DFT results

Formula & Space group & Theory & Theoretical E$_{gap}$ [eV] \\
\hline
CaLa$_4$Zn$_5$ & P4/mmm & hybrid DFT (HSE06) & 0.00 \\